Simulation summary

## rhombohedral Mg2RhIrO6 (R3, #146)
DFT-r2SCAN results
D(EF) with spin-orbit interaction: 0.16 per eV per atom
E_coh (SOC): 4.92 eV/atom

## orthorhombic HfNiGa2 (Cmcm, #63)
DFT-r2SCAN results
unsigned quadrupole coupling constant (QCC) of Ni: 12.3 MHz
highest Ni NQR frequency: 6.51 MHz
electric field gradient (EFG) Vzz at gallium nuclei: 4.72 ×10²¹ V/m²
EFG asymmetry parameter η at the Ga site: 0.20
unsigned quadrupole coupling constant (QCC) of Ga: 19.5 MHz
highest Ga NQR frequency: 9.81 MHz

## hexagonal ordered NaSe0.5S0.5 (P63mc, #186)
DFT (LDA) results
remark: doubtful
directionally averaged hole effective mass (harmonic mean): 0.578 m_e

## CaSc2O4 (Cmcm), interstitial Ca
DFT-HSE06 results
remark: further charges may be stable
(+/2+) double donor level above the valence band: 4.37 eV
(+/2+) double donor level below the conduction band: 0.12 eV
(0/+) donor level above the valence band: 4.46 eV
(0/+) donor level below the conduction band: 0.03 eV

## monoclinic SnTeSe4 (C2/m, #12)
HSE06+SOC results
S (undoped, third-best conducting axis, 300 K): -114 μV K⁻¹
S (undoped, third-best conducting axis, 600 K): -19 μV K⁻¹
S (undoped, third-best conducting axis, 900 K): 20 μV K⁻¹

## ZrAl3-type MnPd3
DFT-r2SCAN results
intensity reflection coefficient at 450 nm: 57 %
intensity reflection coefficient at 550 nm: 58 %
intensity reflection coefficient at 633 nm: 59 %
intensity reflection coefficient at 650 nm: 60 %

## triclinic SrCaAs2O7 (P-1, #2)
r²SCAN shifted to the HSE06 gap results
absorption threshold for vertical transitions at α = 1 μm⁻¹: 5.97 eV
computed onset–gap separation (E_onset − E_gap): 0.27 eV
absorption threshold for vertical transitions at α = 10 μm⁻¹: 6.64 eV
α_direct at λ = 589 nm: 0.00 per μm
maximum theoretical PV efficiency for a 0.5-micrometer-thick absorber (direct absorption only): 0.0 %

## triclinic C20H10F8O4 (P-1, #2)
r²SCAN+rVV10 results
energy spacing of the two uppermost valence bands: 0.01 eV

## tetragonal Fe5AlSi4 (P4/mmm, #123), (112) slab, non-spin-polarized
DFT-r2SCAN results
workfunction: 4.84 eV

## SiS2-type beryllium bromide
B3LYP results
remark: it relaxed far from the starting structure
formation energy per atom: -1.25 eV/atom
experimental value: formation enthalpy = -84.5 kcal/mol (298 K)

## CoAl(110)–bixbyite-type Sc2O3(110) interface
r²SCAN+rVV10 results
remark: this method failed a lab check: a work of adhesion's change between two substrates
separation work: 1.23 J m-2
interfacial work of adhesion (bounded above by 2γ of the metal): 1.23 J m-2
wetting angle θ: 123 degrees

## Rb2ZnCl4(001) (Pnma) deposited on SiGe(110) (F-43m)
r²SCAN+rVV10 with HSE06 band edges results
ΔEv (Rb2ZnCl4 relative to SiGe): -4.20 eV
ΔEc (Rb2ZnCl4 relative to SiGe): 0.758 eV

## monoclinic Zn2GeAs3 (Cc, #9), (001) slab, terminated by a half layer of As, with Zn2Ge beneath
DFT-r2SCAN results
surface energy averaged over both terminations: 0.73 J m-2
average tensile surface stress (τ11 + τ22)/2: 0.0 N/m

## KSn4S8 (C2/m)
r²SCAN+rVV10 results
magnetization M: 0.00 Bohr magnetons per atom

## trigonal LiSrMoF6 (P312, #149)
r²SCAN+U results
E_above_hull: 4 meV per atom
mass per unit volume: 3.89 g/cm3

## rhombohedral ordered Mg0.8Hg0.2Te (R3m, #160)
DFT-PBEsol results
remark: without LO-TO splitting
top zone-centre optical mode: 274 1/cm